La4In3Si [Pmm2, #25] by r2SCAN meta-GGA (remark: metallic, and in good metals electrons carry most of the heat) -> ratio of bulk modulus to shear modulus 1.85, longitudinal wave speed cL 3.85 km s⁻¹, shear wave velocity 2.15 km s⁻¹, average elastic wave velocity vm 2.40 km s⁻¹, Debye temperature 226 K, minimal lattice thermal conductivity (k_min) 0.46 W/(m·K)
TmPtSi [Pnma, #62] by r2SCAN meta-GGA (remark: metallic, and in good metals electrons carry most of the heat) -> ratio of bulk modulus to shear modulus 2.11, longitudinal wave speed cL 4.49 km s⁻¹, shear wave velocity 2.42 km s⁻¹, average elastic wave velocity vm 2.70 km s⁻¹, Debye temperature 307 K, minimal lattice thermal conductivity (k_min) 0.76 W/(m·K)
La4AuSe2S [P2/m, #10] by r2SCAN+rVV10 (remark: metallic, and in good metals electrons carry most of the heat) -> ratio of bulk modulus to shear modulus 2.40, longitudinal wave speed cL 4.01 km s⁻¹, shear wave velocity 2.07 km s⁻¹, average elastic wave velocity vm 2.32 km s⁻¹, Debye temperature 228 K, minimal lattice thermal conductivity (k_min) 0.49 W/(m·K)
Hf6InSn [P4/mmm, #123] by r2SCAN meta-GGA (remark: metallic, and in good metals electrons carry most of the heat) -> ratio of bulk modulus to shear modulus 1.98, longitudinal wave speed cL 3.87 km s⁻¹, shear wave velocity 2.13 km s⁻¹, average elastic wave velocity vm 2.37 km s⁻¹, Debye temperature 254 K, minimal lattice thermal conductivity (k_min) 0.58 W/(m·K)
Mg2FeO4 [Cmmm, #65] by r2SCAN+U -> ratio of bulk modulus to shear modulus 1.45, longitudinal wave speed cL 8.14 km s⁻¹, shear wave velocity 4.88 km s⁻¹, average elastic wave velocity vm 5.40 km s⁻¹, Debye temperature 742 K, minimal lattice thermal conductivity (k_min) 2.1 W/(m·K)
ThGeO4 [I41/a] by r2SCAN meta-GGA -> ratio of bulk modulus to shear modulus 2.67, longitudinal wave speed cL 5.96 km s⁻¹, shear wave velocity 2.98 km s⁻¹, average elastic wave velocity vm 3.34 km s⁻¹, Debye temperature 426 K, minimal lattice thermal conductivity (k_min) 1.2 W/(m·K)
Sc2HfSi2 [P4/mbm] by r2SCAN meta-GGA (remark: metallic, and in good metals electrons carry most of the heat) -> ratio of bulk modulus to shear modulus 1.50, longitudinal wave speed cL 5.97 km s⁻¹, shear wave velocity 3.55 km s⁻¹, average elastic wave velocity vm 3.93 km s⁻¹, Debye temperature 439 K, minimal lattice thermal conductivity (k_min) 1.0 W/(m·K)
La2AgSn [P21/m, #11] by r2SCAN meta-GGA (remark: metallic, and in good metals electrons carry most of the heat) -> ratio of bulk modulus to shear modulus 2.15, longitudinal wave speed cL 3.56 km s⁻¹, shear wave velocity 1.91 km s⁻¹, average elastic wave velocity vm 2.13 km s⁻¹, Debye temperature 202 K, minimal lattice thermal conductivity (k_min) 0.42 W/(m·K)